Computed values

Compound & Space group & Method & Ratio of the second-greatest to the greatest of the three principal plasma energies & Share of sunlight that a flat surface absorbs [%] & Plasmonic quality −ε1/ε2 at 555 nm & Reflectance at 555 nm [%] & Contrast of the reflectance between polarisations at 555 nm [points] \\
\hline
F4NO3Ti4 & P4/mmm & r2SCAN & 0.92 & 53 & 0.07 & 24 & 32 \\